According to r2SCAN with HSE06 band edges, WSi2 on Si(110), with segregated S (remark: this method failed its lab check) has an electron Schottky barrier of 0.30 eV and a hole Schottky barrier of 0.82 eV. According to r2SCAN, Mg6In2Ga in P-62m, No. 189 has a width of the hyperbolic frequency range of 0.00 eV and a mean imaginary part of the interband dielectric function from 800 to 2500 nm of 43. At the r2SCAN+rVV10 level, I4/mmm Ca4Sb2O(001) on C2/c Y2MoO6(100) shows an interface separation energy of 1.01 J/m2, a minimum interfacial distance of 2.23 angstrom and a potential step due to the interface dipole of -0.18 eV. At the r2SCAN level, Ti2SnC MAX phase shows a (1/ρ)(dρ/dT) at 300 K of 0.42 % per K, a volume resistivity at 77 K of 1.4 μΩ·cm, a 8 nm wire resistivity at 300 K along the best of three axes of 21 μΩ·cm, a current-weighted MFP at 300 K of 10 nm, a Drude lifetime τD at T = 300 K of 16 fs and a Wiedemann–Franz estimate of κe at T = 300 K of 52 W/m-K.